Simulation summary

## CsN3 (No. 140), temperature: 300
PET-OMAD, anharmonic (SCPH), at 300 K (on a structure that the potential relaxed and DFT didn't) results
volume at 300 K from SCPH with a machine-learned potential: 21.83 A^3/atom
MLP-based SCPH phonon entropy Sph at 300 K: 127.6 J/(mol K)
lab value: CsN3 (tetragonal, I4/mcm): standard entropy = 134 J/(mol K)

## Pd4Be3Al (P4/mmm), element: Be
a learned potential, harmonic, on a structure that the potential relaxed and DFT didn't results
upper edge divided by lower edge of the lowest-frequency gap in the phonon spectrum computed with a machine-learning force field (1 without a gap): 1
MLIP zero-point energy E_ZPE: 46.5 meV/atom
vibrational entropy at 298 K by a learned potential: 204.8 J/(mol K)
Be phonon band center (MLIP): 382 cm^-1
MLIP-predicted per-axis RMS thermal displacement of Be atoms at 298 K: 0.092 Å

## ZrHf2C3 (No. 139)
DFT (PBEsol) results
lowest optical phonon frequency at Γ (imaginary shown as negative): 134.2 cm^-1
average linear CTE at 300 K: 5.301 ppm/K
Gruneisen gamma at 300 K: 1.562
molar heat capacity at constant pressure and 300 K: 114.12 J/(mol K)
entropy at 298.15 K: 113.52 J/(mol K)

## B2 MgAg (Pm-3m), at 5 GPa
DFT (PBEsol) results
average linear CTE at 300 K: 15.16 ppm/K
Gruneisen gamma at 300 K: 1.851
molar heat capacity at constant pressure and 300 K: 48.24 J/(mol K)
entropy at 298.15 K: 70.30 J/(mol K)
lab value: MgAg (Pm-3m) at ambient pressure: heat capacity = 48.8 J/(mol K) (290 to 373 K, mean over 17-100 C); MgAg (Pm-3m) at ambient pressure: linear thermal expansion coefficient = 21 10⁻⁶/K (293 K)